Computed values

| compound | symmetry | method | result |
|---|---|---|---|
| monoclinic ZrSi2N4 | P21/m | DFT-PBEsol | volume of the unit cell (Z = 2) 173.3 Å³; volume per atom 12.38 Å³ |
| tetragonal Sc4ZrFe5 | P4/mmm | MACE-MPA-0 (machine-learned potential) | volume of the unit cell (10 atoms) 157.0 Å³ |
| monoclinic double perovskite Sr2DyTaO6 | - | r²SCAN+rVV10 | volume of the unit cell (20 atoms) 279.6 Å³; volume per atom 13.98 Å³ |
| Sr2Cu2Zn | C2/m | hybrid DFT (HSE06) | volume of the unit cell 258.2 Å³; number of formula units Z 2; volume per atom 25.82 Å³ |
| hexagonal KICl2 | P63/mmc | hybrid DFT (HSE06) | volume of the unit cell (8 atoms) 343.2 Å³; volume per atom 42.90 Å³ |
| B2 VRu | Pm-3m | DFT-PBE | volume of the unit cell 27.18 Å³; number of atoms in the cell 2 |
| hexagonal CaCo3CuB | P6/mmm | SevenNet-0 (machine-learned potential) | volume of the unit cell (Z = 2) 153.6 Å³ |
| tetragonal FeNiPdPt | I-4m2 | DFT (r2SCAN) | volume of the unit cell 107.2 Å³; number of atoms in the cell 8 |